Calculated properties

| Crystal | Symmetry | Functional | Result |
|---|---|---|---|
| Ge3SeS5 | R3, rhombohedral | SCAN+rVV10 | volume of the conventional unit cell (hexagonal axes) 550.2 Å³; number of atoms in the cell 27; volume per atom 20.38 Å³ |
| AgPF4 | Cmmm | PET-MAD-S 1.6 (machine-learned potential) | volume of the conventional unit cell (12 atoms) 178.7 Å³ |
| GeSc2Se2Te2 | Imm2, orthorhombic | PET-MAD-S 1.6 (machine-learned potential) | volume of the conventional unit cell (Z = 2) 375.8 Å³ |
| FrNa2P | Pmmn | HSE | volume of the conventional unit cell (Z = 2) 261.9 Å³ |
| Bi2OF3 | Pn-3m | r2SCAN+rVV10 | volume of the conventional unit cell 190.4 Å³; number of atoms in the cell 12 |
| CuRhCa2 | P21/m, monoclinic | r²SCAN | volume of the conventional unit cell (Z = 2) 181.8 Å³ |
| NiAs-type magnesium telluride | P63/mmc, hexagonal | MACE-MPA-0 (machine-learned potential) | volume of the conventional unit cell 106.4 Å³; number of formula units Z 2 |
| Pt2Mg3Y | C2/m, monoclinic | r²SCAN | volume of the conventional unit cell 493.9 Å³; number of atoms in the cell 24 |